First-principles data

Task: estimate the r2SCAN+rVV10 result for monoclinic BaSrSn2Se4 [No. 10].
Answer: V/N 30 Å^3/atom

Task: estimate the DFT (r2SCAN) result for orthorhombic CeRe4Al2 [No. 65].
Answer: V/N 18 Å^3/atom

Task: estimate the Boltzmann equation in the hybrid HSE06 result for cubic yttria [No. 206] (temperature: 300).
Answer: average lattice thermal conductivity at 300 K (HSE06) 12.9 W/m·K, HSE06 Boltzmann-transport lattice thermal conductivity κl along the poorest-conducting direction at 300 K 12.93 W/m·K, ratio of largest to smallest principal lattice thermal conductivity at 300 K from the phonon Boltzmann equation at the HSE06 level 1.00, phonon ⟨Γ/ω⟩ at 300 K (HSE06, BTE) 1.37 % and relative weight of the Wigner coherence term in κ_lat at 300 K (BTE with the HSE06 hybrid functional) 7.09 %
Experiment gives Y2O3 (Ia-3) a thermal conductivity of 13.5 W/(m K) (cubic, single crystal, 300 K).

Q: What does DFT (r2SCAN) give for hexagonal Y3Ir2AuZn3 [No. 189]?
A: The modulus of rigidity is 39.3 GPa, the modulus of elasticity in tension is 105 GPa, the Poisson's ratio ν is 0.34, the ρ_calc is 9.93 g/cm³, the K is 109 GPa and the universal anisotropy index (5G_V/GR + KV/KR − 6) is 0.21.

Task: estimate the DFT (r2SCAN) result for monoclinic Ca2CeZrP4 [No. 10].
Answer: distance to the convex hull 14 meV/atom, atomization energy per atom 4.91 eV atom⁻¹ and ρ_calc 3.93 g/cm³

Q: What does DFT (r2SCAN) give for zinc blende boron phosphide [No. 216] (remark: signs depend on the cell's orientation)?
A: The d14 is -0.7 pC/N.

Q: What does HSE06 + spin-orbit coupling give for conduction electrons in monoclinic GaC4N2H4Cl3 [No. 15]?
A: The S at carrier concentration 1e+18 cm⁻³ and T = 300 K is -683 μV K⁻¹, the S at carrier concentration 1e+19 cm⁻³ and T = 300 K is -484 μV K⁻¹, the S at carrier concentration 1e+20 cm⁻³ and T = 300 K is -286 μV K⁻¹ and the S at carrier concentration 1e+21 cm⁻³ and T = 300 K is -90 μV K⁻¹.

Task: estimate the DFT (r2SCAN) result for Cs2TlF6 [Fm-3m].
Answer: magnetic transition temperature (MFA) 274 K and spin wave (SW) bandwidth WSW 1730 meV